- Nb4CuSi [P4/mcc]: r²SCAN superconducting gap 0.65 meV, gap spread 44 %, London penetration depth 79 nm, coherence length 52 nm, Sommerfeld coefficient with phonon enhancement 21 mJ/(K² mol of formula units), states of both spins at Fermi level 0.88 per eV per atom
- Nb₅Ge₃ [I4/mcm, #140]: r²SCAN superconducting gap 0.090 meV, London penetration depth 63 nm, coherence length 760 nm, Sommerfeld coefficient with phonon enhancement 11 mJ/(K² mol of formula units), states of both spins at Fermi level 0.42 per eV per atom, plasma energy 3.7 eV
- SrPtSi₃ [I4mm, #107]: r²SCAN superconducting gap 0.25 meV, gap spread 46 %, London penetration depth 50 nm, coherence length 410 nm, Sommerfeld coefficient with phonon enhancement 5.3 mJ/(K² mol of formula units), states of both spins at Fermi level 0.30 per eV per atom
- La₂Rh₂Au [Cmmm, #65]: PBEsol + spin-orbit coupling superconducting gap 0.50 meV, gap spread 92 %, London penetration depth 78 nm, coherence length 85 nm, Sommerfeld coefficient with phonon enhancement 15 mJ/(K² mol of formula units), states of both spins at Fermi level 0.73 per eV per atom